Calculations on an interstitial Li atom in chromium trioxide (space group Ama2) with HSE06 (remark: further charges may be stable) yield a (+/0) defect level above the top of the valence band of 2.41 eV and a (+/0) defect level below the bottom of the conduction band of 1.00 eV. Calculations on SrCaTeSe (space group R3m) with r2SCAN+rVV10 yield an EFG V_zz (Sr) of -0.39 ×10²¹ V/m², a Sr-site field-gradient asymmetry parameter of 0.00, a magnitude of C_Q(Sr) of 2.88 MHz, a highest nuclear quadrupole resonance frequency of strontium of 0.480 MHz, an EFG V_zz (Ca) of 0.25 ×10²¹ V/m² and a Ca-site field-gradient asymmetry parameter of 0.00. Calculations on dizirconium silicide (space group I4/mcm) with r2SCAN with the coupling to phonons yield a Sommerfeld coefficient γ (r2SCAN, SOC-corrected where applicable) of 3.84 mJ/(mol K²). Calculations on HoCu2Si2 (space group I4/mmm) with r2SCAN yield a G-modulus of 80.5 GPa, a Young's modulus of 200 GPa, a Poisson's ratio ν of 0.24, a theoretical density of 7.52 g/cc, a K of 128 GPa and a universal anisotropy index (5G_V/G_R + K_V/K_R − 6) of 0.15. With r2SCAN, we obtain for ZnAl3 (space group Pm-3m) an EFG V_zz (Zn) of 0.00 ×10²¹ V/m², an EFG V_zz (Al) of -0.60 ×10²¹ V/m², an Al-site field-gradient asymmetry parameter of 0.00, a magnitude of C_Q(Al) of 2.13 MHz and a highest nuclear quadrupole resonance frequency of aluminum of 0.638 MHz. Calculations on TiMnPt2 (space group P4/mmm) with PET-OMat-S (machine-learned potential) yield a formation enthalpy of -0.7 eV per atom. Calculations on a Ge vacancy defect in chalcopyrite magnesium germanium phosphide (at the defect's most favorable μ limit) with r2SCAN with HSE06 band edges (remark: further charges may be stable) yield a formation energy with the Fermi level at midgap of 2.11 eV. With HSE06, we obtain for Al3B2P5 (space group I-4m2) (lattice fixed to that of Al3B2As5) a calculated band-gap energy of 1.6 eV. Calculations on CsInSnI4 (space group I4mm) with r2SCAN+rVV10 yield an electron mass m* in the basal (ab) plane of 0.14 m_e and an electron effective mass along the c axis of 7.4 m_e. With r2SCAN+rVV10, we obtain for Sr2IrBiN (space group P4/mmm) a product of resistivity and electron mean free path along the least favourable axis of 49.0 ×10⁻¹⁶ Ω m². With HSE06, we obtain for NiAgIn4 (space group P4/mmm) (1.5 GPa) a density of states N(E) averaged over approximately E_F ± 0.2 eV of 0.281 states/eV per atom. With r2SCAN, we obtain for Sr2Pt4CuGe3 (space group P-4m2) a mean Bader effective charge Q_B of Sr of 1.44 e, a mean Bader effective charge Q_B of Pt of -1.00 e, a mean Bader effective charge Q_B of Cu of 0.15 e and a mean Bader effective charge Q_B of Ge of 0.33 e. Calculations on KYO2 (space group R-3m) with r2SCAN yield a mean polar LO phonon energy of 64 meV. Calculations on Ca2NiAl3 (space group P63/mmc) with r2SCAN yield an ω_p of 3.35 eV, an rms band velocity at the Fermi level of 4.23 ×10⁵ m/s, a ρ_0 × λ of 21.1 ×10⁻¹⁶ Ω m², a ħω_p,min of 2.47 eV, a maximum plasma frequency of 3.71 eV and a product of bulk resistivity and mean free path (ρ_0λ) along the optimal axis of 18.9 ×10⁻¹⁶ Ω m². Calculations on Rb2Mg2PSb (space group P4mm) with PET-OMat-S (machine-learned potential) yield a bulk modulus K of 21 GPa. With HSE06 + SOC, we obtain for Ag2ZnSnTe2S2 (space group Fmm2) an intrinsic a-axis conductivity normalised by the relaxation time τ at 300 K of 0.017 ×10¹⁸ per Ω m s, an intrinsic a-axis conductivity normalised by the relaxation time τ at 600 K of 0.53 ×10¹⁸ per Ω m s, an intrinsic a-axis conductivity normalised by the relaxation time τ at 900 K of 2.2 ×10¹⁸ per Ω m s, an undoped electrical conductivity over relaxation time along the b axis at 300 K of 0.014 ×10¹⁸ per Ω m s, an undoped electrical conductivity over relaxation time along the b axis at 600 K of 0.42 ×10¹⁸ per Ω m s and an undoped electrical conductivity over relaxation time along the b axis at 900 K of 1.5 ×10¹⁸ per Ω m s.